Computed values

PBEsol predicts that BaCaSn2O6 (space group P4/mmm) has a cell volume V of 135.7 Å³ and a number of formula units Z of 1.
r2SCAN predicts that La3HgO2 (space group Immm) has a cell volume V of 281.6 Å³ and a number of formula units Z of 2.
rev-vdW-DF2 predicts that triclinic PdBi2F12 (space group P-1) has a cell volume V (15 atoms) of 201.7 Å³.
PBEsol predicts that trigonal Sc2TiMnRh2 (space group P-3m1) has a cell volume V (6 atoms) of 90.12 Å³.